{"compound": "Ba3Pd2In9", "space_group": "Immm, No. 71", "method": "r2SCAN meta-GGA", "E_hull [meV per atom]": 66, "cohesive energy [eV/atom]": 3.12, "total density of states (TDOS) at E_F [per eV per atom]": 0.42, "Sommerfeld constant without mass enhancement [mJ/(mol K²)]": 13.9, "D_calc [g/cm^3]": 7.13}